[HSE06] AlH3 in R-3c: unit cell volume (hexagonal axes) = 199.2 Å³, number of atoms in the cell = 24, volume per atom = 8.300 Å³
[PET-OMat-S (machine-learned potential)] NbMo in No. 166: unit cell volume (hexagonal axes) = 101.5 Å³, number of atoms in the cell = 6
[PBEsol] cubic perovskite CsGeBr₃: unit cell volume = 163.0 Å³, number of formula units Z = 1
[PBEsol] MgZn3O4 in Cm: unit cell volume = 379.4 Å³, number of formula units Z = 4
[HSE06] AgCu₂AsS₄ in No. 121: unit cell volume = 316.3 Å³, number of atoms in the cell = 16
[rVV10] MgCaZn₃O₅ in No. 44: unit cell volume (20 atoms) = 267.2 Å³, volume per atom = 13.36 Å³
[PBEsol] Pt6InAl in P4/mmm: unit cell volume = 121.8 Å³, number of formula units Z = 1
[MACE-MPA-0 (machine-learned potential)] ordered Cs₀.₅Rb₀.₅CdSb₀.₅As₀.₅ in No. 1: unit cell volume (24 atoms) = 843.9 Å³
[r2SCAN] Mg₂LaYZn₄In₂ in No. 21: unit cell volume = 432.8 Å³, number of formula units Z = 2
[r2SCAN+D4] LuCuSe₂ in No. 113: unit cell volume (Z = 2) = 174.2 Å³
[PBE] NdCo₉Ge₂ in No. 141: unit cell volume (Z = 4) = 620.2 Å³, volume per atom = 12.92 Å³
[r2SCAN+rVV10] Na3Nb2VTe6 in P63/mcm: unit cell volume (Z = 2) = 608.6 Å³
[vdW-DF2] Si3C in P-3m1: unit cell volume (Z = 2) = 126.8 Å³
[LDA] SiC in No. 194: unit cell volume (Z = 2) = 33.15 Å³, volume per atom = 8.288 Å³
[r2SCAN] BaAl₂O₄ in No. 82: unit cell volume (14 atoms) = 223.3 Å³
[PBEsol] AlGa₃Se₄ in No. 5: unit cell volume = 375.2 Å³, number of formula units Z = 2
[r2SCAN] Mg₃AgAl₃Ge₂ in No. 189: unit cell volume (9 atoms) = 163.1 Å³
[r2SCAN] Sc₂InN₃ in No. 107: unit cell volume = 2205 Å³, number of atoms in the cell = 144, volume per atom = 15.31 Å³
[PET-OMAD-S (machine-learned potential)] cubic InN: unit cell volume (Z = 4) = 124.3 Å³
[HSE06] Ni₂PdF₆ in No. 136: unit cell volume = 219.6 Å³, number of formula units Z = 2
[r2SCAN] Ce₂Ru₂Zn in No. 71: unit cell volume (10 atoms) = 196.6 Å³
[MACE-MPA-0 (machine-learned potential)] ZnTa₄In₅ in No. 123: unit cell volume (10 atoms) = 194.8 Å³
[RPBE] Li₇SbO₆ in No. 146: unit cell volume (hexagonal axes, Z = 3) = 428.7 Å³
[r2SCAN] La3RhGe2 in Pnma: unit cell volume (24 atoms) = 640.3 Å³